DFT results

compound  symmetry  case  method  migration barrier for interstitial H in all three directions [eV]
Ta4Si3O16  I-43m  ion: H, by: interstitial, directions: 3  r2SCAN (on a learned potential's structures, which DFT didn't relax again where its forces were small, with any size correction from that potential's own relaxations)  0.45